Within DFT (r2SCAN), Ba4Cu7Sc2AlO6 (I4/mmm) is found to have a formation energy of -1.82 eV atom⁻¹.
Within DFT (r2SCAN), Zr<sub>4</sub>Co<sub>3</sub>Ir (#47) is found to have a μ_Ir of 0.21 μB.
Within DFT (r2SCAN), a (210) slab of NiPt<sub>3</sub>Si<sub>4</sub> (#11) (spin polarization neglected) is found to have a work function φ of 5.21 eV.
tetragonal Ag6CrSiO8 (I41/amd) (calculated at 300 K) was studied in DFT (r2SCAN), where its 50% quantile of the κ<sub>L</sub>-weighted phonon frequency distribution equals 37 1/cm and its 90% quantile of the κ<sub>L</sub>-weighted phonon frequency distribution equals 273 1/cm.
K<sub>2</sub>Cd(SeCN)<sub>4</sub>·2H<sub>2</sub>O (#15) was studied in r2SCAN+rVV10, where its minimum O–H interatomic distance equals 0.97 Å, its minimum C–N interatomic distance equals 1.17 Å, its minimum C–Se interatomic distance equals 1.81 Å, its minimum Cd–Se interatomic distance equals 2.68 Å and its minimum K–O interatomic distance equals 2.73 Å.
YZr<sub>2</sub>N<sub>3</sub> (#139) was studied in DFT (r2SCAN), where its resistivity ρ at 300 K equals 23.0 μΩ·cm.
Within r2SCAN+rVV10, MgCN<sub>2</sub> (#166) is found to have a modulus of rigidity of 27 GPa and an elastic modulus of 74 GPa.
Within r2SCAN+U shifted to the HSE06 gap, Pb<sub>2</sub>CoPuO<sub>6</sub> (#12) is found to have a refractive index at 589 nm in a direction 9° from the a axis of 2.83, an index of refraction along b at a wavelength of 589 nm of 2.91 and a n (λ = 589 nm, E nearly ⊥ ab) of 2.97.
Within DFT (r2SCAN), CsSb<sub>2</sub>F<sub>11</sub> (#14) is found to have a Pugh's ductility index (B/G) of 1.74, a longitudinal wave speed c<sub>L</sub> of 2.11 km/s, a shear wave velocity of 1.21 km/s, a v<sub>m</sub> of 1.34 km/s, a T<sub>D</sub> of 155 K and a minimum lattice thermal conductivity κ<sub>min</sub> of 0.38 W/(m K).
Within DFT (r2SCAN), MgMoFe<sub>4</sub> (#216) is found to have a d ln M/d ln V of 1.32 and a bulk modulus (K) of 136 GPa.
Within DFT (r2SCAN), SrNiPdSn<sub>2</sub> (#119) is found to have a small-sphere absorption in water over the 400–700 nm range of 24 μm²/μm³ and a small-sphere absorption in water over the 700–1350 nm range of 10 μm²/μm³.
Within HSE06 + spin-orbit coupling, n-type carriers in pyrochlore Lu<sub>2</sub>Sn<sub>2</sub>O<sub>7</sub> is found to have a thermoelectric power at 900 K and a carrier density of 1e+18 cm⁻³ of -496 uV/K, a thermoelectric power at 900 K and a carrier density of 1e+19 cm⁻³ of -301 uV/K and a thermoelectric power at 900 K and a carrier density of 1e+20 cm⁻³ of -127 uV/K.